Calculated properties

At the PET-OMat-S (machine-learned potential) level, Ba2STe in P4/mmm shows a unit-cell volume of 158.0 Å³, a number of atoms in the cell of 4 and a volume per atom of 39.50 Å³.

At the DFT (PBEsol) level, orthorhombic ZnSiSbP in I2_12_12_1 shows a cell volume V of 362.4 Å³ and a number of formula units Z of 4.

At the hybrid DFT (HSE06) level, trigonal Al2B2P3As in P3m1 shows a conventional cell volume of 130.7 Å³ and a number of formula units Z of 1.

At the SevenNet-0 (machine-learned potential) level, ZrSiS4 in I41/amd shows a volume of the conventional unit cell of 521.2 Å³ and a number of formula units Z of 4.

At the DFT (r2SCAN) level, rhombohedral Mn2AlC in R3m shows a unit cell volume (hexagonal axes, 12 atoms) of 135.2 Å³ and a volume per atom of 11.27 Å³.

According to DFT (PBE), NiCu3Al6 in P3m1 has a conventional cell volume of 146.6 Å³ and a number of formula units Z of 1.

At the DFT (r2SCAN) level, monoclinic BaTeO3 in P2_1/m shows a unit-cell volume (10 atoms) of 187.0 Å³.

At the DFT (PBEsol) level, cubic K2TeBr6 in Fm-3m shows a cell volume V of 1200 Å³ and a number of formula units Z of 4.